r2SCAN with spin–orbit coupling predicts that cubic magnesium germanide (remark: The undoped crystal's own electrons and holes change the coefficient by 10 μV/K or more up to 10¹⁹ per cm³ at 600 K and up to 10²⁰ at 900 K, and the second set's often at heavier doping and lower temperature too. Those values, of which some even have their sign reversed, hang on the gap, and on giving electrons and holes the same relaxation time. r2SCAN usually makes a gap too narrow. HSE06 gives these bands a gap of 0.44 eV) has an intrinsic S at 300 K of -166 μV K⁻¹, an intrinsic S at 600 K of -71 μV K⁻¹ and an intrinsic S at 900 K of -42 μV K⁻¹.

r2SCAN+rVV10 gives LiUNpSe4 [Imma] a resistivity × MFP, worst axis of 251 ×10⁻¹⁶ Ω m² and a spin polarization of the current of 100 %.

r²SCAN gives Sc$_3$Fe$_2$Zn [#123] a magnetic transition temperature (MFA) of 1510 K, a paramagnetic Curie temperature θ$_p$ of 1510 K and a spin wave (SW) bandwidth W$_{SW}$ of 804 meV.

r2SCAN+rVV10 predicts that TlCaSBr [R3m] has a mean atomic volume of 28.9 A^3/atom.

r2SCAN+rVV10 gives Cd$_4$OS$_3$ [#31] a bulk modulus K of 72 GPa.

r²SCAN predicts that LaYO$_4$ [#1] (+3% biaxial strain in the (010) plane) has a lattice constant a of 5.734 Å, a lattice parameter b of 5.484 Å, a lattice parameter c of 6.002 Å, a ρ of 5.497 g/cm3, an average nearest-neighbor distance of 2.012 Å and a shortest bond length from Y to its first coordination sphere of 2.202 Å.

r2SCAN+rVV10 gives CuSnSbTe$_3$ [#11] a mean atomic volume of 29.5 A^3/atom.

r2SCAN+U gives Ca$_8$AlV$_3$O$_{16}$ [#2] a mean atomic volume of 11.7 A^3/atom.

r²SCAN predicts that Mn$_5$C$_2$ [#15] (remark: without LO-TO splitting) has a highest-frequency Γ mode without LO–TO splitting of 611 cm-1.

PET-MAD, by classical dynamics at 300 K gives ZrTa2B6 [P6/mmm] (temperature: 1600) a linear expansion coefficient α at 300 K from uMLIP molecular dynamics of 9.3 10⁻⁶/K.

HSE predicts that KMnHP3O10 [P-1] has a theoretical minimum direct energy gap of 3.15 eV.

r²SCAN predicts that Y$_8$Mg [#69] has an Y 4d partial density of states at the Fermi level per eV per Y atom of 0.83.

r2SCAN+rVV10 gives C$_8$H$_{14}$N$_4$OS [#2] an average partial charge on carbon by Bader partitioning of 0.36 e, an average partial charge on hydrogen by Bader partitioning of 0.09 e, an average partial charge on oxygen by Bader partitioning of -1.22 e, an average partial charge on nitrogen by Bader partitioning of -0.79 e and an average partial charge on sulfur by Bader partitioning of 0.23 e.

GGA-PBEsol predicts that Ca substituting for K (CaK) in K$_2$B$_2$ZrO$_6$ [#166] (1 in 8) (remark: doubtful) has a net spin magnetic moment per cell of 0.111 Bohr magnetons and a maximum local spin moment of 0.044 Bohr magnetons.

r²SCAN gives DyCoGe [#62] a Ge 4p electron count per atom (filled states) of 3.2 and a normalized first moment of the occupied Ge 4p projected density of states about E$_F$ of -2.91 eV.

r2SCAN+rVV10 and r2SCAN predicts that ordered CdSe$_{0.75}$S$_{0.25}$ [#31] (remark: signs depend on the cell's orientation) has a d15 coefficient of 13.1 pC/N, a d24 coefficient of 13.3 pC/N, a d31 coefficient of 4.5 pC/N, a d32 coefficient of 4.6 pC/N and a d33 coefficient of -8.6 pC/N.

r²SCAN gives Fe8Al [I4/mmm] a maximum on-site magnetic moment of 2.77 Bohr magnetons, a net magnetization of 2.24 T, an absolute spin polarisation at the Fermi level of 47 % and a lowest energy among non-FM spin configurations, referenced to FM of 220 meV per magnetic atom.

r²SCAN gives F substituting for C (FC) (site 6 of 6) in Si$_2$C$_3$ [#8] (1 in 30) a net spin magnetic moment per cell of 1 Bohr magnetons and a maximum local spin moment of 0.369 Bohr magnetons.

r²SCAN gives CsAgF2 [Cmcm] an electron density-of-states effective mass of 0.57 m0, an effective density of states at the conduction band edge at 300 K of 1.1e+19 cm⁻³, a ΔE to next CB of 2.40 eV, a hole effective mass m$_h$* of 2.7 m0, a DOS effective mass m*$_{DOS}$ (holes) of 8.6 m0 and a N$_V$ (300 K) of 6.4e+20 cm⁻³.

PET-OMat-S (machine-learned potential) gives Sr3Ca3CoCu2Al3 [Cm] (at 0.5 GPa) (remark: without LO-TO splitting) a highest-frequency Γ mode without LO–TO splitting of 307 cm-1.

WC gives B19 VPt [#51] a density of states N(E) averaged over approximately E$_F$ ± 0.2 eV of 0.990 states/eV per atom and a mean Fermi velocity ⟨v$_F$⟩ of 3.131 10⁵ m/s.

r2SCAN+rVV10 gives a-ITZO (Zn:In:Sn = 50:39:11) (remark: a learned potential made the glass) a mass density of 6.26 g/cm3.

r2SCAN+rVV10 with HSE06 band edges predicts that an As monovacancy (VAs) in Sr$_3$AlAs$_3$ [#64] (site 16g at 0.16 0.2 0.62, in the growth that favours it most) (remark: further charges may be stable) has a formation energy in the +3 charge state with the Fermi level at the valence band maximum of -0.21 eV, a formation energy in the +2 charge state with the Fermi level at the valence band maximum of -0.18 eV and a formation energy in the +1 charge state with the Fermi level at the valence band maximum of 0.31 eV.

r2SCAN+rVV10 predicts that CuInTe2 [Pmn21] has a ΔH$_f$ of -0.28 eV per atom. Measurements on CuInTe2 (I-42d) find a formation enthalpy of -0.2775 eV/atom.

HSE gives RbCoF$_4$ [#2] a max. abs. magnetic moment per Co atom (within atomic spheres) of 3.11 Bohr magnetons and a max. abs. magnetic moment per F atom (within atomic spheres) of 0.20 Bohr magnetons.

r2SCAN and PBEsol+U gives silver chromium disulfide [#160] a maximum thickness-shear-mode (TSM) coupling coefficient k² of 1.8 %, a max. e31,f (clamped film) of 0.51 C/m2 and a max. energy harvesting FoM of 1.3 GPa.

r²SCAN gives Na$_4$TiS$_4$ [#114] a Ti 3d electron count per atom (filled states) of 2.6, a S 3p electron count per atom (filled states) of 5.0 and an occupied S 3p band center relative to the valence band maximum of -1.40 eV.

r2SCAN+rVV10 and r2SCAN gives BaSn$_3$S$_4$ [#6] (remark: signs depend on the cell's orientation) a d31 coefficient of -17.0 pC/N, a d32 coefficient of 11.6 pC/N, a d33 coefficient of 3.5 pC/N and a d35 coefficient of 11.5 pC/N.

HSE gives CsMnSe$_2$ [#71] a theoretical band gap of 0.55 eV.

HSE predicts that TiAl3-type Pd$_3$In [#139] (+0.75% uniaxial strain along [110]) has a density of states N(E) averaged over approximately E$_F$ ± 0.2 eV of 0.270 states/eV per atom, a mean Fermi velocity ⟨v$_F$⟩ of 9.405 10⁵ m/s, an E$_{strain}$ of 0.258 meV per atom and a σ$_{uniaxial}$ (tensile > 0) of 0.689 GPa.

r²SCAN predicts that RbTa$_3$O$_6$(SeO$_3$)$_2$ [#164] has an O 2p electron count per atom (filled states) of 4.9 and an occupied O 2p band center relative to the valence band maximum of -2.46 eV.

r²SCAN predicts that Ca$_3$Al$_2$TiO$_8$ [#4] has a ∂E$_g$/∂p of 16.3 meV/GPa, a theoretical bandgap volume deformation potential α$_V$ of -2.66 eV, a theoretical derivative of the smallest direct gap with respect to ln V of -2.66 eV and a bulk modulus of 163 GPa.